Calculated properties

cubic Rh3CdB (Pm-3m)
functional: r2SCAN, quasi-harmonic to first order
r2SCAN-calculated average linear thermal expansivity at room temperature: 9.7 ppm/°C
mean α_L (r²SCAN, 300–1000 K): 10.6 ppm/°C
r2SCAN-calculated mean Grüneisen constant at room temperature: 2.13
r2SCAN thermal pressure coefficient at room temperature: 5.71 MPa/K